{"compound": "Y2AlN3", "space_group": "C2/m", "method": "DFT (LDA)", "remark": "doubtful: it includes the strain energy of another functional's geometry", "formation energy from the elements [eV per atom]": -1.92}
{"compound": "Cu7Be6", "space_group": "R-3m", "system": "spin-orbit: if heavy", "method": "anisotropic Eliashberg theory in r²SCAN", "anisotropic Eliashberg T_c (r2SCAN, with any spin-orbit correction) [K]": 0.5}
{"compound": "TlTeS", "space_group": "P1", "method": "r²SCAN+rVV10", "total magnetic moment per atom [μB per atom]": 0.00}
{"compound": "Ta2Nb2Pt", "space_group": "Cm", "system": "+3.6% uniaxial strain along [010]", "method": "DFT-HSE06", "volume per atom [A^3/atom]": 17.5}
{"compound": "Li5SiN3", "space_group": "C2/c", "method": "DFT-r2SCAN", "c-axis hole mass m_h,c [mₑ]": 0.82, "effective hole mass parallel to b [mₑ]": 3.0, "hole effective mass perpendicular to the bc plane [mₑ]": 8.2}
{"compound": "U3Si (triuranium silicide)", "space_group": "I4/mmm", "method": "DFT-PBEsol", "electronic density of states near the Fermi level (within about 0.2 eV) [states/eV per atom]": 2.083, "Hill shear modulus [GPa]": 104.0, "Hill-averaged Young's modulus [GPa]": 257.0, "ΔE relative to Pm-3m [meV/atom]": -32.26, "VRH Poisson's ratio": 0.235, "longitudinal sound velocity v_l (polycrystalline) [km s⁻¹]": 4.232, "expt.": "U3Si (D0c type, I4/mcm): Young's modulus = 153.96 GPa"}
{"compound": "Ca3LaY2Te6", "space_group": "C2/m", "method": "r²SCAN+rVV10", "absorption cross section per unit volume of a small sphere in water from 400 to 700 nm [μm²/μm³]": 7.1, "absorption cross section per unit volume of a small sphere in water from 700 to 1350 nm [μm²/μm³]": 24}
{"compound": "CaIn2Sb2", "space_group": "P63/mmc", "method": "r²SCAN+rVV10", "absorption cross section per unit volume of a small sphere in water from 400 to 700 nm [μm²/μm³]": 6.3, "absorption cross section per unit volume of a small sphere in water from 700 to 1350 nm [μm²/μm³]": 0.65}
{"compound": "NbCo4Al", "space_group": "F-43m", "method": "DFT-r2SCAN", "VRH Poisson's ratio": 0.318, "longitudinal sound velocity v_l (polycrystalline) [km s⁻¹]": 6.702, "v_t (polycrystal) [km s⁻¹]": 3.464, "Debye temperature from elastic constants [K]": 506.2}
{"compound": "GdBrF", "space_group": "P63mc", "method": "r²SCAN+rVV10 fit to orders", "spin-wave bandwidth from exchange constants fitted to magnetic orderings [meV]": 51, "Weiss temperature θ from a fit to spin-configuration energies [K]": 520, "mean-field magnetic ordering temperature from energy mapping [K]": 520}
{"compound": "LaIn2Ge", "space_group": "P4mm", "method": "DFT-r2SCAN", "La 5d electron count per atom (filled states)": 2.2, "normalized first moment of the occupied La 5d projected density of states about E_F [eV]": -2.21, "La 4f electron count per atom (filled states)": 0.2, "normalized first moment of the occupied La 4f projected density of states about E_F [eV]": -1.45, "In 5s electron count per atom (filled states)": 1.1, "normalized first moment of the occupied In 5s projected density of states about E_F [eV]": -5.22}
{"compound": "NaCrW2O8", "space_group": "P2/c", "method": "r²SCAN+U", "elastic stiffness C44 [GPa]": 80.5, "elastic stiffness C55 [GPa]": 52.4, "elastic stiffness C66 [GPa]": 39.3, "elastic stiffness C15 [GPa]": -2.4, "elastic stiffness C25 [GPa]": -18.0, "elastic stiffness C35 [GPa]": 20.1}
{"compound": "Sr2AsI", "space_group": "R-3m", "method": "HSEsol", "theoretical E_g [eV]": 2.12}
{"compound": "K2Tl3InBr6", "space_group": "C2/m", "method": "r²SCAN+rVV10 shifted to the HSE06 gap", "zero-frequency electronic refractive index": 2.04, "optical dielectric constant": 4.17, "refractive index at 589 nm": 2.16, "static electronic birefringence": 0.009, "Δn at 589 nm": 0.018, "Abbe coefficient": 10}
{"compound": "YZnGe", "space_group": "P63/mmc", "method": "DFT-r2SCAN", "bulk modulus [GPa]": 87}
{"compound": "NbNi5Zn2", "space_group": "I4/mmm", "method": "DFT-r2SCAN", "ρ × λ (worst axis) [×10⁻¹⁶ Ω m²]": 31.7}